Simulation summary

1. Re4CoOs2Ir (Amm2): r2SCAN calculated density 20.63 g/cm3, E_hull (compound itself excluded from the hull) 21 meV/atom, cohesive energy of the solid 7.42 eV atom⁻¹, density of states at the Fermi level 0.34 per eV per atom
2. BaSnS2 (P21/c): r²SCAN+rVV10 calculated density 4.74 g/cm3, E_hull (compound itself excluded from the hull) 37 meV/atom, cohesive energy of the solid 4.45 eV atom⁻¹; vs measured: density 4.6298 g/cm³ (monoclinic, X-ray density)
3. pyrite-type OsS2 (Pa-3): PBEsol calculated density 9.577 g/cm3, mean nearest-neighbor separation 2.280 Å, a 5.608 Å, average distance from the Os site to its 6 nearest neighbors 2.342 Å; vs measured: density 9.47 g/cm³ (cubic), a = 5.64 Å (C2 pyrite)
4. rubidium hexafluorostannate(IV) (P-3m1): r2SCAN calculated density 4.43 g/cm3, cohesive energy of the solid 4.11 eV atom⁻¹